DFT results

WNbMo4 (space group #164)
functional: r²SCAN
lowest optical phonon at the zone centre (negative if imaginary): 167.7 cm⁻¹

NbTi3C2N2 (space group #139)
functional: PET-OMAD-S (machine-learned potential)
lowest optical phonon at the zone centre (negative if imaginary): 193.4 cm⁻¹

Li3AlP2 (space group Ibam)
functional: PBEsol
lowest optical phonon at the zone centre (negative if imaginary): 70.35 cm⁻¹

BaMgAgBi (space group #216)
functional: PBEsol
lowest optical phonon at the zone centre (negative if imaginary): 56.07 cm⁻¹

Ag2SnTe3 (space group Cmc21)
functional: PET-OMat-S (machine-learned potential)
lowest optical phonon at the zone centre (negative if imaginary): 19.15 cm⁻¹
mean lattice thermal conductivity at 300 K: 0.911 W/(m K)
mean lattice thermal conductivity at 300 K with a single isotope of each element: 0.913 W/(m K)

Ti5Ta4Pt (space group P4/mmm)
functional: MACE-MPA-0 (machine-learned potential)
lowest optical phonon at the zone centre (negative if imaginary): 37.59 cm⁻¹

Ta2Co (space group #140), +2% biaxial strain in the (110) plane, other dimensions held
functional: r²SCAN
lowest optical phonon at the zone centre (negative if imaginary): 79.65 cm⁻¹

CoAl4 (space group #166)
functional: PBEsol
lowest optical phonon at the zone centre (negative if imaginary): 92.29 cm⁻¹

InB3Sb4 (space group #8)
functional: r²SCAN
lowest optical phonon at the zone centre (negative if imaginary): 26.92 cm⁻¹

MoN2F4 (space group #2), at 4 GPa
functional: vdW-DF2
lowest optical phonon at the zone centre (negative if imaginary): 43.46 cm⁻¹

Sc2S2Se (space group R-3m)
functional: HSE06+D3
lowest optical phonon at the zone centre (negative if imaginary): 83.38 cm⁻¹

Ba2AsI (space group #166)
functional: PBEsol
lowest optical phonon at the zone centre (negative if imaginary): 56.91 cm⁻¹
mean lattice thermal conductivity at 300 K: 1.534 W/(m K)
lattice thermal conductivity across the c axis at 300 K: 1.744 W/(m K)
lattice thermal conductivity along the c axis at 300 K: 1.115 W/(m K)
mean lattice thermal conductivity at 300 K with a single isotope of each element: 1.536 W/(m K)

LaMo2Si2C (space group #123)
functional: LDA
lowest optical phonon at the zone centre (negative if imaginary): 129.7 cm⁻¹

Cd4HgS3Te2 (space group Cm)
functional: Stillinger-Weber (force field)
lowest optical phonon at the zone centre (negative if imaginary): 51.65 cm⁻¹

YAlN2 (space group #12)
functional: LDA
lowest optical phonon at the zone centre (negative if imaginary): 159.3 cm⁻¹

SbNTe (space group #14)
functional: rVV10
remark: doubtful: the result may have an error that comes from the set-up or the analysis
lowest optical phonon at the zone centre (negative if imaginary): -38.71 cm⁻¹

K2ScSbTe3S (space group Pm), -1.2% uniaxial strain along [001]
functional: PBEsol
lowest optical phonon at the zone centre (negative if imaginary): 45.12 cm⁻¹
mean electronic relative permittivity: 9.755
long-wavelength refractive index (mean over directions): 3.123

TaMo8 (space group #139), +2.25% shear strain between [001] and [100]
functional: r²SCAN
lowest optical phonon at the zone centre (negative if imaginary): 126.6 cm⁻¹

inverse Heusler Mn2RuSn, -1.5% biaxial strain in the (111) plane, other dimensions held
functional: PBEsol
remark: doubtful
lowest optical phonon at the zone centre (negative if imaginary): 210.4 cm⁻¹

gamma′-TiCo3, -2.4% biaxial strain in the (111) plane
functional: MACE-MPA-0 (machine-learned potential)
lowest optical phonon at the zone centre (negative if imaginary): 158.2 cm⁻¹

K2AlF6 (space group #164)
functional: WC
lowest optical phonon at the zone centre (negative if imaginary): 49.10 cm⁻¹

Na3H2F (space group #71), at 1.5 GPa
functional: HSE06
lowest optical phonon at the zone centre (negative if imaginary): 151.5 cm⁻¹

manganese aluminum boride MAB phase
functional: PET-OMat-S (machine-learned potential)
lowest optical phonon at the zone centre (negative if imaginary): 215.8 cm⁻¹

HfTaGe4 (space group #12)
functional: PBEsol
lowest optical phonon at the zone centre (negative if imaginary): 105.1 cm⁻¹

Mo4Pt (space group R-3m)
functional: PBEsol
lowest optical phonon at the zone centre (negative if imaginary): 107.3 cm⁻¹

In4AlAsBi4 (space group R3m)
functional: r²SCAN
lowest optical phonon at the zone centre (negative if imaginary): 20.56 cm⁻¹
mean lattice thermal conductivity at 300 K: 4.341 W/(m K)
lattice thermal conductivity across the c axis at 300 K: 4.804 W/(m K)
mean lattice thermal conductivity at 300 K with a single isotope of each element: 4.343 W/(m K)

Sn2TiGe3Se12 (space group P1)
functional: MACE-MPA-0 (machine-learned potential)
lowest optical phonon at the zone centre (negative if imaginary): 22.28 cm⁻¹

VTa4 (space group #166)
functional: PET-OMAD-S (machine-learned potential)
lowest optical phonon at the zone centre (negative if imaginary): 91.38 cm⁻¹

HfZr4 (space group #71), -2% biaxial strain in the (010) plane
functional: PBEsol
lowest optical phonon at the zone centre (negative if imaginary): 69.48 cm⁻¹

Ba2AlTaO6 (barium aluminum tantalate) (space group #225), at 8 GPa
functional: PBEsol
lowest optical phonon at the zone centre (negative if imaginary): 144.8 cm⁻¹
mean electronic relative permittivity: 4.743
long-wavelength refractive index (mean over directions): 2.178
birefringence (extraordinary less ordinary index): 0.000

ScAs3Se4Te2 (space group #8), on the lattice of ScSb3Se4Te2
functional: r2SCAN+D3(BJ)
lowest optical phonon at the zone centre (negative if imaginary): -73.81 cm⁻¹

RbGeH3 (space group R3m)
functional: PET-OMAD-S (machine-learned potential)
lowest optical phonon at the zone centre (negative if imaginary): 53.07 cm⁻¹